DFT results

crystal & space group & functional & remark & result \\
\hline
SiGeO4 & P1 & DFT (PBEsol) & - & cell volume 237.6 Å³; number of atoms in the cell 18 \\
rhombohedral GdGa$_3$O$_6$ & R3 & MACE-MPA-0+D3(BJ) (machine-learned potential) & - & cell volume (hexagonal axes, 30 atoms) 326.6 Å³; volume per atom 10.89 Å³ \\
orthorhombic AgRhGeS$_4$ & Imma & DFT (r2SCAN) & - & cell volume 526.8 Å³; number of formula units Z 4 \\
hexagonal KSr$_2$AsCl$_2$ & P$\bar{6}$m2 & DFT (r2SCAN) & - & cell volume (6 atoms) 190.9 Å³ \\
ZrNiCuAl & P-3m1 & PET-OMat-S (machine-learned potential) & - & cell volume (8 atoms) 120.6 Å³; volume per atom 15.07 Å³ \\
monoclinic KC$_4$Bi$_2$Se & P2/m & r²SCAN+rVV10 & - & cell volume (Z = 2) 340.0 Å³; volume per atom 21.25 Å³ \\
orthorhombic Mg$_5$Au$_2$In$_4$ & Pbam & DFT (r2SCAN) & - & cell volume (Z = 2) 464.2 Å³; volume per atom 21.10 Å³ \\
monoclinic ordered Sn$_{0.3125}$Ge$_{0.0625}$Si$_{0.625}$ & P2 & GFN1-xTB (tight binding) & - & cell volume (16 atoms) 389.9 Å³ \\
triclinic RbKSnSe$_3$ & P$\bar{1}$ & r²SCAN+rVV10 & - & cell volume (12 atoms) 409.0 Å³ \\
tetragonal Rb$_2$KTaSe$_4$ & I$\bar{4}$2m & r²SCAN+rVV10 & - & cell volume (16 atoms) 539.0 Å³; volume per atom 33.69 Å³ \\
MgCdZn2TeSe3 & Pm & SevenNet-0 (machine-learned potential) & - & cell volume 439.6 Å³; number of formula units Z 2; volume per atom 27.48 Å³ \\
calcite-type gallium orthoborate & - & r²SCANh & - & cell volume (hexagonal axes) 254.7 Å³; number of atoms in the cell 30; volume per atom 8.490 Å³ \\
RbNaO & R-3m & PET-OMat-S (machine-learned potential) & - & cell volume (hexagonal axes) 418.7 Å³; number of atoms in the cell 18 \\
trigonal CdMnSe$_2$ & P$\bar{3}$m1 & SevenNet-l3i5 (machine-learned potential) & not the ground state & cell volume (4 atoms) 89.20 Å³ \\
hexagonal KHI$_2$ & P6$_3$/mmc & DFT (PBEsol) & - & cell volume 360.0 Å³; number of atoms in the cell 8 \\
tetragonal Zn$_3$SSe$_2$ & I$\bar{4}$m2 & DFT (r2SCAN) & - & cell volume (12 atoms) 259.6 Å³ \\
Li2TlVO4 & P2/c & PBE+U & - & cell volume 177.9 Å³; number of formula units Z 2 \\
rutile NbO2 & P42/mnm & DFT (r2SCAN) & - & cell volume (Z = 2) 70.63 Å³; volume per atom 11.77 Å³ \\
Ti2Au8Zn & C2/m & DFT (r2SCAN) & - & cell volume 376.2 Å³; number of atoms in the cell 22 \\
cubic La$_4$SbBi$_3$ & Pm$\bar{3}$m & AM05 & - & cell volume 279.7 Å³; number of formula units Z 1; volume per atom 34.96 Å³ \\
trigonal NiCuAl & P3m1 & PET-OMat-S (machine-learned potential) & - & cell volume 37.32 Å³; number of formula units Z 1 \\
orthorhombic Hf$_2$ZrRh$_6$Ga$_3$ & Immm & DFT (PBEsol) & - & cell volume 363.1 Å³; number of formula units Z 2 \\
cubic Sr$_2$RuH$_6$ & Fm$\bar{3}$m & DFT (r2SCAN) & - & cell volume (Z = 4) 437.4 Å³ \\
Ni5Ga2Te4 & P-3m1 & r²SCAN+rVV10 & - & cell volume (Z = 1) 194.0 Å³; volume per atom 17.64 Å³ \\